Simulation summary

Crystal & Symmetry & System & Theory & Result \\
\hline
Zr2Ni2Pd2InAl & P-4m2 & - & r2SCAN & wavelength (dip in reflectance) 720 nm; reflectance (dip in reflectance) 38 % \\
TiPt2Se6 & P-3m1 & at a pressure of 8 GPa & HSE06+D3(BJ) & volume 18.1 Å³ per atom \\
MgGa2Si2 & I4/mmm & on the lattice of MgGa2Al2 & PBEsol & density of states within about 0.2 eV of the Fermi level 0.434 states/eV per atom \\
Pt3Cu8 & C2/m & - & r2SCAN & interband ε2 (3 eV) 11; interband ε2 (5 eV) 4.8 \\